First-principles data

formula, symmetry, case, functional, remark, result
orthorhombic CaIn2SnBi2, Pmc21, -, r²SCAN+rVV10, -, ρ × λ (worst axis) 42.2 ×10⁻¹⁶ Ω m²
WMoSe2S2, P-6m2, interstitial H, r²SCAN+rVV10 with HSE06 band edges, -, donor level (0/+) above E_v 1.21 eV; donor level (0/+) below E_c 0.05 eV
cubic Ca6HfO8, Fm-3m, "point defect N_O, Wyckoff 24e, x = 0.22, y = 0, z = 0", r²SCAN with HSE06 band edges, -, N_unpaired (q = +3) 0.00; N_unpaired (q = +2) 1; N_unpaired (q = +1) 2; N_unpaired (q = 0) 1; N_unpaired (q = -1) 0.00
orthorhombic BaSiN2(010)/tetragonal CuInS2(110) stack, -, -, r²SCAN+rVV10, -, work of separation W_sep 0.564 J/m2; shortest distance across the interface 3.29 Å; interfacial dipole -2.91 eV
hexagonal Y6FeSn2, P-62m, -, vdW-DF2, doubtful: it includes the strain energy of another functional's geometry, ΔE_f -0.29 eV atom⁻¹
orthorhombic Sn3C2Ge, Imm2, -, HSE06, -, "near-Fermi-level density of states (DOS, window half-width ≈ 0.2 eV) 0.020 states/eV per atom"
monoclinic hafnium oxide, -, Ti_Hf–Mg_Hf center, HSE06, Mg_Hf–Ti_Hf(-4) may not be converged, magnetic moment (q = -4) 2 Bohr magnetons
rhombohedral molybdenum trifluoride (MoF3), R-3c, -, HSE06, -, calculated bandgap 4.03 eV
amorphous 65.3Ga2O3-34.7GeO2 (mol%), -, -, r²SCAN with HSE06's shift, a learned potential made the glass, refractive index at a wavelength of 633 nm 1.850
HZO (HfZrO4), Pc, "Si_Hf–La_Zr center, alloy in an ordered configuration", PBE0, -, acceptor level (−/0) above E_v 1.32 eV
hexagonal Sc3SiB5, P-62m, spin-orbit: if heavy, "phonons alone in r²SCAN, at 300 K", -, "resistivity due to phonon scattering at room temperature, calculated with the r2SCAN functional and any correction for spin-orbit interaction 10.82 micro-ohm cm; r2SCAN electron mean free path at room temperature, including any spin-orbit correction 12.6 nm"
D022 VPt3, I4/mmm, -, r²SCAN, -, V 3d partial density of states at the Fermi level per eV per V atom 1.06; Pt 5d partial density of states at the Fermi level per eV per Pt atom 0.53
orthorhombic yttrium scandate (YScO3), Imma, -, r²SCAN, has imaginary modes, high-frequency dielectric constant 4.34; refractive index 2.08; n_max − n_min 0.052; sub-gap reflectivity R 0.124; electronic polarizability volume 7.87 Å³ per formula unit; max. polar LO freq. 725 cm-1
cubic ZrCu2Zn, Fm-3m, -, r²SCAN, -, ρ(300 K) for 8 nm × 8 nm wire from r2SCAN 34.6 micro-ohm cm
rhombohedral La2MgNiO6, R-3, -, r²SCAN+U, -, La phonon band center 130 cm-1; Mg phonon band center 365 cm-1; Ni phonon band center 376 cm-1; O phonon band center 410 cm-1
tetragonal Ti2Ir, I4/mmm, -, MACE-MPA-0 (machine-learned potential), -, G_Hill 85.24 GPa; Hill Young's modulus E_H 226.4 GPa; elastic modulus C11 323.8 GPa; elastic modulus C12 178.2 GPa; elastic modulus C13 162.8 GPa; elastic modulus C33 319.2 GPa
tetragonal NiPd12Cu3, P4/mmm, -, r²SCAN, -, ΔE_f -0.04 eV atom⁻¹
rhombohedral Rb3K2LiSb2, R-3m, -, WC, -, calculated smallest valence-to-conduction band gap at the same k-point 0.739 eV
monoclinic Na3TlCe2Se6, C2/m, -, r²SCAN+rVV10, -, DOS at E_F 1.00 per eV per atom
LuTaO4, I41/a, F on O's site, r²SCAN with HSE06 band edges, -, donor level (0/+) above E_v 4.84 eV; donor level (0/+) below E_c 1.17 eV
K2(OH)Br, P21/m, "F on O's site, in the growth that favours it most", r²SCAN with HSE06 band edges, -, defect formation enthalpy with the Fermi energy at midgap 1.93 eV
fcc Co(100)/tetragonal AlGaAs2(001) [zincblende (100)] stack, -, -, r²SCAN+rVV10, -, shortest distance across the interface 2.36 Å; interfacial dipole -0.231 eV
hexagonal Ir7Pd2, P-62m, -, PBEsol, -, V/N 14.3 Å^3/atom
Ra2NpAmO6, Fm-3m, -, r²SCAN, -, V/N 17.6 Å^3/atom